Simulation summary

MgTiAs2O6 (P3m1); DFT (r2SCAN); electronic permittivity by r2SCAN: 4.35